Calculated properties

At the r2SCAN+U+rVV10 level, monoclinic Cu5Al5GeO12 (Pm) shows a magnetic moment of 0.00 μB/formula unit. At the DFT (PBE) level, rhombohedral LiCr2VO6 (R3) shows a magnetic moment of 0.00 μB/formula unit. At the DFT (r2SCAN) level, rhombohedral Sc2Ni15Ir2 (R-3m) shows a magnetic moment of 9.52 μB/formula unit. At the r2SCAN+rVV10 level, orthorhombic Nd2BiO2 (Cmce) (remark: 4f moments left out) shows a magnetic moment of 0.00 μB/formula unit.